Q: What does GGA-PBEsol give for BeHg3S4 (I-42m) (biaxially strained by +0.5% in the (001) plane)?
A: The energy relative to the unstrained cell is 0.223 meV/atom and the mean in-plane stress, positive in tension is 0.326 GPa.

Q: What does r2SCAN+U give for Cr2Te4O11 (P21/c)?
A: The electron mass (along b) is 4.3 m_e, the electron mass (at 18° from [101]) is 9.2 m_e and the electron mass (along [10−1]) is 13 m_e.